{"compound": "GaAl2N3", "space_group": "Cm", "system": "native nitrogen interstitial (N_{i})", "method": "HSE06", "remark": "further charges may be stable", "trap level E_t − E_v (2+/3+) [eV]": 0.22, "trap depth E_c − E_t (2+/3+) [eV]": 4.47, "trap level E_t − E_v (1+/2+) [eV]": 0.44, "trap depth E_c − E_t (1+/2+) [eV]": 4.25, "trap level E_t − E_v (0/1+) [eV]": 2.07, "trap depth E_c − E_t (0/1+) [eV]": 2.61}
{"compound": "HgCdS2", "space_group": "Pna21", "system": "sulfur on the mercury site (S_{Hg})", "method": "r2SCAN+rVV10 with HSE06 band edges", "trap level E_t − E_v (1+/2+) [eV]": 0.29, "trap depth E_c − E_t (1+/2+) [eV]": 1.03, "trap level E_t − E_v (0/1+) [eV]": 0.56, "trap depth E_c − E_t (0/1+) [eV]": 0.76, "trap level E_t − E_v (2-/0) [eV]": 1.30, "trap depth E_c − E_t (2-/0) [eV]": 0.02}
{"compound": "HfO2", "space_group": "Pca21", "system": "Ta on Hf's site next to Zr on Hf's site", "method": "r2SCAN", "trap level E_t − E_v (0/1+) [eV]": 3.95, "trap level E_t − E_v (1-/0) [eV]": 4.29, "trap level E_t − E_v (3-/1-) [eV]": 4.45}
{"compound": "InAlSb2", "space_group": "P-4m2", "system": "interstitial Sb", "method": "r2SCAN+rVV10 with HSE06 band edges", "remark": "further charges may be stable", "trap level E_t − E_v (1+/3+) [eV]": 0.01, "trap depth E_c − E_t (1+/3+) [eV]": 1.25, "trap level E_t − E_v (0/1+) [eV]": 0.47, "trap depth E_c − E_t (0/1+) [eV]": 0.79, "trap level E_t − E_v (1-/0) [eV]": 0.66, "trap depth E_c − E_t (1-/0) [eV]": 0.60}